Calculated properties

| Crystal | Symmetry | Method | Result |
|---|---|---|---|
| CaFeSi₂O₆ hedenbergite | - | revTPSS | cell volume V (40 atoms) 450.8 Å³ |
| Y2Ni15Cu2 | R-3m | r2SCAN | volume of the unit cell (hexagonal axes, 57 atoms) 703.4 Å³; volume per atom 12.34 Å³ |
| CuRuO₄ | Cmmm | r2SCAN | volume of the conventional unit cell (12 atoms) 120.7 Å³ |
| Fe₃TlTe₃ | P6₃/m | PET-OMat-S (machine-learned potential) | conventional cell volume (14 atoms) 339.1 Å³ |
| VWO2 | R-3m | PBEsol | unit cell volume (hexagonal axes, Z = 3) 125.3 Å³; volume per atom 10.44 Å³ |
| V₂Ni₃Si | P6₃/mmc | r2SCAN | unit cell volume (12 atoms) 140.0 Å³ |
| GaAl₂N₂Sb | Cm | r2SCAN | volume of the conventional unit cell (Z = 2) 177.3 Å³; volume per atom 14.77 Å³ |
| AgLi7O4 | P2/m | MACE-MPA-0 (machine-learned potential) | conventional cell volume 160.3 Å³; number of formula units Z 1 |
| Hf2InB2 | Cmmm | r2SCAN+SOC | unit cell volume 148.0 Å³; number of atoms in the cell 10 |
| La₂FeTiO₆ | P4/mmm | PBEsol | unit cell volume 114.3 Å³; number of formula units Z 1; volume per atom 11.43 Å³ |
| CsGaSnTe4 | I-4 | r2SCAN+rVV10 | unit cell volume 592.8 Å³; number of formula units Z 2; volume per atom 42.34 Å³ |
| Bi₂Si₃O₉ | P6₃/m | rev-vdW-DF2 | volume of the conventional unit cell (Z = 2) 388.1 Å³ |
| rhombohedral antimony(III) selenide | - | r2SCAN+rVV10 | unit cell volume (hexagonal axes, 15 atoms) 408.2 Å³; volume per atom 27.21 Å³ |
| A15 Mo3Al | Pm-3n | EAM (force field) | unit cell volume 131.8 Å³; number of formula units Z 2 |
| Fe₃Co₂Ir | Cmmm | r2SCAN | unit-cell volume (Z = 4) 293.8 Å³; volume per atom 12.24 Å³ |
| Mg₅Ta₄ | I4/mmm | SG4 | unit cell volume (Z = 2) 350.5 Å³ |
| MoWO₆ | P4mm | PET-MAD-S 1.6 (machine-learned potential) | unit-cell volume 112.5 Å³; number of formula units Z 1; volume per atom 14.06 Å³ |
| TaMn | Pm3̄m | PET-OMat-S (machine-learned potential) | unit cell volume (2 atoms) 28.70 Å³ |
| TlPbUBr₆ | P3̄1c | r2SCAN+U | unit cell volume (18 atoms) 721.8 Å³ |
| Co₂NiAl | I4/mmm | PBE | cell volume V 91.23 Å³; number of formula units Z 2; volume per atom 11.40 Å³ |
| Ca₂SnO₄ (dicalcium stannate) | Pnma | r2SCAN+D3(BJ) | unit cell volume (Z = 4) 429.5 Å³ |
| Y3SiS2 | Immm | r2SCAN+rVV10 | volume of the unit cell 268.8 Å³; number of atoms in the cell 12 |
| Na₂ThS₃ | Immm | HSEsol | unit-cell volume 279.2 Å³; number of formula units Z 2 |
| ScTiIrGa | P4mm | MACE-MPA-0 (machine-learned potential) | unit cell volume 67.31 Å³; number of formula units Z 1 |